Calculated properties

According to r²SCAN, CuO6Y3 in P-1, no. 2 has a unit cell volume (10 atoms) of 128.6 Å³.

According to r2SCAN+rVV10, Tl4(I2)(IO3)2I2 in P-1 has a unit cell volume of 416.8 Å³ and a number of formula units Z of 1.